DFT results

HISS gives the KLiZnO2 (100) surface (C2/m) (9.3 Å film) a calculated Eg (direct) of 3.406 eV. phonons alone in r2SCAN, at 300 K gives TiNb5C5 (Cm) (spin-orbit: if heavy) a ρph(300 K) of 28.91 μΩ·cm and an electron λ_mfp (300 K, r2SCAN, any SOC correction applied) of 7.3 nm. r2SCAN+U gives La2CoSnO6 (P21/c) a magnitude of e²qQ/h at the Co site of 100 MHz, a position of the highest-frequency peak in the cobalt NQR spectrum of 21.3 MHz, an EFG tensor eigenvalue Vzz for Sn of -1.64 ×10²¹ V/m² and an asymmetry parameter η of the Sn EFG tensor of 0.70. DFT-PBEsol gives ordered Cd0.4Zn0.6S0.6Se0.4 (R3m) a lowest Γ-point phonon frequency excluding acoustic modes (imaginary reported as negative) of 28.61 cm^-1.